Computed values

Formula, Space group, Theory, Remark, Result
CsW2O6, Fd-3m, r²SCAN, -, magnetic moment per formula unit 1.00 μB
BaCuBi, P63/mmc, PBEsol, -, magnetic moment 0.00 μB per formula unit
tetragonal barium iron tantalate, "P4/mmm, no. 123", revTPSS, not the ground state, net magnetic moment 4.28 μB/formula unit
orthorhombic Fe9Sn2Si, "Immm, no. 71", HSE12s, doubtful: it relaxed to a cell whose proportions differ from the given one's by over 8%; another spin order may be lower, total magnetic moment per formula unit 26.92 μB
monoclinic Ca2MnBr6, "C2/m, no. 12", LDA, other calculations of this phase find no net moment, magnetic moment 5.00 μB/formula unit
rhombohedral Ba3Sc4O9, "R-3m, no. 166", r²SCAN, -, total magnetic moment per formula unit 0.00 μB
cubic CrPS, "P2_13, no. 198", r²SCAN, -, magnetic moment 3.0 μB/formula unit
CuV2Te4, Pm, r2SCAN+rVV10, -, magnetic moment per formula unit 3.66 μB
orthorhombic CaPtPb, "Pnma, no. 62", r²SCAN, -, net moment per formula unit 0.00 μB
monoclinic Sr2FeTaO6, "P2_1/c, no. 14", r2SCAN+U, -, total spin moment 0.00 μB/formula unit
hexagonal rubidium nickel tribromide, "P6_3/mmc, no. 194", PBEsol, not the ground state, total magnetic moment per formula unit 2.0 μB
tetragonal SrMg9Ag2, "I4_1/amd, no. 141", r²SCAN, -, total magnetic moment 0.00 μB per formula unit
cubic HfFe2Al, "Fm-3m, no. 225", PBEsol, other calculations of this phase find no net moment, net magnetic moment 0.87 μB/formula unit
Li2BeGeO4, Pmn21, r²SCAN, -, total spin moment 0.00 μB/formula unit
tetragonal ZnMnF4, "P4/mmm, no. 123", PBEsol+U, another spin order may be lower, magnetic moment per formula unit 5.00 μB
monoclinic GeReO4, "C2/m, no. 12", r²SCAN, -, magnetic moment 0.00 μB per formula unit
tetragonal Mn4Fe2PtNi3, "P4mm, no. 99", PBEsol, another spin order may be lower, net magnetisation 13.63 μB per formula unit
NaCuF2, R-3m, r2SCAN+U, -, net magnetic moment 0.00 μB/formula unit
YMo4Ge2, Pnnm, PBEsol, -, total magnetic moment 0.00 μB per formula unit
cubic Cs2LiScCl6, "Fm-3m, no. 225", r2SCAN+rVV10, -, magnetic moment 0.00 μB/formula unit
Pt2FeNi, Imm2, HSE06, another spin order may be lower, total spin moment per formula unit 5.05 μB
trigonal Ag3Ge2, "P-3m1, no. 164", r²SCAN, -, net magnetic moment 0.00 μB/formula unit
cubic CsTiF3, "Pm-3m, no. 221", LDA, another spin order may be lower, magnetic moment 2.0 μB/formula unit
tetragonal potassium cobalt fluoride, "P4/mmm, no. 123", HSE03, -, net moment 0.00 μB/formula unit